DFT results

Compound	Theory	Remark	out-of-plane static dielectric constant of the film
R-3c AlF3(11-20) on Pm-3m NiAl(110)	r²SCAN+rVV10	this method missed its lab check	4.78